Simulation summary

Mg3Zn8In in P3m1 / r2SCAN / states at the Fermi level per eV per atom of its element (Zn 3d): 0.008 / states at the Fermi level per eV per atom of its element (In 5s): 0.15 / states at the Fermi level per eV per atom of its element (In 5p): 0.28
Rb2KMnCl6 in P21/c / r2SCAN+U+rVV10 / quadrupole coupling size (K): 3.19 MHz / highest NQR line (K): 1.63 MHz / field gradient Vzz (Mn): -5.65 ×10²¹ V/m² / field gradient's asymmetry (Mn): 0.21 / quadrupole coupling size (Mn): 45.1 MHz / highest NQR line (Mn): 13.4 MHz